Q: What does MS0 give for GaInCu2Te4 (I-4)?
A: The unit cell volume is 452.6 Å³, the number of formula units Z is 2 and the volume per atom is 28.28 Å³.